[r²SCAN+rVV10 with HSE06 band edges] trigonal Sc2C(0001)/trigonal GeO2(10-10) interface (remark: this method failed a lab check: a barrier's change between two metals on one substrate): electron barrier = 0.23 eV, hole barrier = 5.20 eV
[r²SCAN+rVV10 with HSE06 band edges] Ba(110)/CaF2(110) interface: electron barrier = 1.76 eV
[r²SCAN+rVV10 with HSE06 band edges] cubic Ta3Al2C(110)/monoclinic HfO2(10-1) interface (remark: this method failed a lab check: a barrier's change between two metals on one substrate): electron barrier = 1.79 eV, hole barrier = 3.87 eV
[r²SCAN with HSE06 band edges] CoIn2 contact to ZnO(10-10) (remark: this method failed its lab check): electron barrier = 0.11 eV, hole barrier = 2.39 eV
[r²SCAN+rVV10 with HSE06 band edges] bcc Nb(110)/monoclinic Y2GeO5(20-1) interface (remark: this method failed a lab check: a barrier's change between two metals on one substrate): electron barrier = 1.58 eV, hole barrier = 4.28 eV
[r²SCAN with HSE06 band edges] PtSi contact to Si(100), with interfacial S (remark: this method failed its lab check): electron barrier = 0.46 eV, hole barrier = 0.66 eV
[r²SCAN with HSE06 band edges] CuSe2 contact to GaN(10-10) (remark: this method failed its lab check): electron barrier = 1.56 eV, hole barrier = 1.60 eV
[r²SCAN with HSE06 band edges] ZrGe2 on GaAs(110) (remark: this method failed a lab check: a barrier's change between two contacts on one III–V crystal; this method failed a lab check: a barrier's change between two nitrides or other such compounds on Si or Ge): electron barrier = 0.298 eV, hole barrier = 0.927 eV
[r²SCAN+rVV10 with HSE06 band edges] In(101)/Nb2O5(111) interface: electron barrier = 0.460 eV
[r²SCAN+rVV10 with HSE06 band edges] hexagonal Ti2AlC(0001)/tetragonal Cu2CdSiTe4(103) interface (remark: this method failed a lab check: a barrier's change between two metals on one substrate): electron barrier = 0.67 eV, hole barrier = 0.47 eV
[r²SCAN with HSE06 band edges] Rh on InAlP2(110) (remark: this method failed a lab check: a barrier's change between two contacts on one III–V crystal; this method failed a lab check: a barrier's change between two nitrides or other such compounds on Si or Ge): electron barrier = 1.19 eV, hole barrier = 1.04 eV
[r²SCAN+rVV10 with HSE06 band edges] Pm-3m HfIr3(111) on R3m MoS2(0001) (remark: this method failed a lab check: a barrier's change between two metals on one substrate): electron barrier = 0.458 eV, hole barrier = 0.953 eV
[r²SCAN with HSE06 band edges] Ti2N contact to β-Ga2O3(001) (remark: this method failed its lab check): electron barrier = -0.12 eV, hole barrier = 4.30 eV
[r²SCAN] Pd_Ni at the B-type NiSi2(111)/Si(111) interface, areal density 1.95 × 10¹⁴ cm⁻² (remark: another sort of site lies lower; an idealized interface; this method failed its lab check): electron barrier = 0.65 eV, hole barrier = 0.13 eV
[r²SCAN+rVV10 with HSE06 band edges] cubic YSe(100)/hexagonal LiO(10-12) interface (remark: this method failed a lab check: a barrier's change between two metals on one substrate): electron barrier = 0.72 eV, hole barrier = 3.64 eV
[r²SCAN with HSE06 band edges] YSn3 contact to 3C-SiC(100) (remark: this method failed its lab check): electron barrier = 0.45 eV, hole barrier = 1.77 eV
[r²SCAN+rVV10 with HSE06 band edges] C49 ZrSi2(010)/triclinic CaGe2O5(010) interface (remark: this method failed a lab check: a barrier's change between two metals on one substrate): electron barrier = 0.406 eV, hole barrier = 4.26 eV
[r²SCAN+rVV10 with HSE06 band edges] Pmmn Cu3Sn(100) on Cmc21 Zn2PN3(100) (remark: this method failed a lab check: a barrier's change between two metals on one substrate): electron barrier = 2.15 eV, hole barrier = 2.06 eV
[r²SCAN with HSE06 band edges] TiNi2Ga contact to AlP(001) (remark: this method failed its lab check): electron barrier = 0.44 eV, hole barrier = 1.82 eV
[r²SCAN with HSE06 band edges] Zr3Au contact to Si(111) (remark: this method failed its lab check): electron barrier = 0.41 eV, hole barrier = 0.71 eV
[r²SCAN with HSE06 band edges] RhSn2 contact to β-Ga2O3(100) (remark: this method failed its lab check): electron barrier = 0.72 eV, hole barrier = 3.46 eV
[r²SCAN+rVV10 with HSE06 band edges] I4/mcm W5Si3(100) on Fm-3m CaO(100) (remark: this method failed a lab check: a barrier's change between two metals on one substrate): electron barrier = 1.98 eV, hole barrier = 3.33 eV
[r²SCAN+rVV10 with HSE06 band edges] cubic CoSi2(110)/monoclinic As2Te3(001) interface (remark: this method failed a lab check: a barrier's change between two metals on one substrate): electron barrier = 0.275 eV, hole barrier = 0.390 eV
[r²SCAN with HSE06 band edges] Ag3Sb contact to Si(110) (remark: this method failed its lab check): electron barrier = 0.72 eV, hole barrier = 0.40 eV
[r²SCAN+rVV10 with HSE06 band edges] CuZn(110)/single-layer MoS2 contact (remark: this method failed a lab check: a barrier's change between two contacts, against spectra): electron barrier = 0.466 eV, hole barrier = 1.612 eV
[r²SCAN+rVV10 with HSE06 band edges] C2/m NbAs2(20-1) on Fm-3m LiH(100) (remark: this method failed a lab check: a barrier's change between two metals on one substrate): electron barrier = 2.96 eV, hole barrier = 1.01 eV
[r²SCAN+rVV10 with HSE06 band edges] MAX-phase Ti2AlN(0001)/cubic ZrO2(111) interface (remark: this method failed a lab check: a barrier's change between two metals on one substrate): electron barrier = 0.701 eV, hole barrier = 4.29 eV
[r²SCAN with hybrid band edges] a-Ta0.7La0.3O2.2 deposited on 4H-SiC (remark: a learned potential made the glass; this method failed a lab check: barrier for electrons): electron barrier = 0.494 eV
[r²SCAN+rVV10 with HSE06 band edges] tetragonal Hf2Si(101)/orthorhombic MgGeN2(100) interface (remark: this method failed a lab check: a barrier's change between two metals on one substrate): electron barrier = 1.63 eV, hole barrier = 2.54 eV
[r²SCAN+rVV10 with HSE06 band edges] fcc Al(110)/antifluorite Mg2Si(111) interface (remark: this method failed a lab check: a barrier's change between two metals on one substrate): electron barrier = 0.0126 eV, hole barrier = 0.525 eV
[r²SCAN+rVV10 with HSE06 band edges] hexagonal Ni3N(0001)/zinc-blende AlSb(111)B interface, fit 2 (remark: this method failed a lab check: a barrier's change between two metals on one substrate): electron barrier = 1.00 eV, hole barrier = 0.551 eV
[r²SCAN+rVV10 with HSE06 band edges] fcc Ag(100)/rhombohedral Ba2BiSbO6(11-20) interface (remark: this method failed a lab check: a barrier's change between two metals on one substrate): electron barrier = 1.38 eV, hole barrier = 1.32 eV